Computed values

crystal; space group; system; theory; remark; result
LaY2BiTe2; C2/m, #12; -; r2SCAN; -; average distance from La to its 6 nearest neighbors 3.230 Å
Mn5Ge; Cmmm, #65; -; r2SCAN; -; "C44 84.7 GPa; C55 71.5 GPa; C66 82.5 GPa"
Ti2VMo; F-43m, #216; -; r2SCAN; -; "Ti–Mo nearest-neighbor distance 2.74 Å; Ti–V nearest-neighbor distance 2.74 Å"
Sc2TiPd; P4/mmm, #123; lattice fixed to that of Sc2ZrPd; LDA; doubtful; "electronic DOS in a window of about ±0.2 eV centered on the Fermi energy 1.275 states/eV per atom; Fermi-surface average of vF 2.476 10⁵ m/s"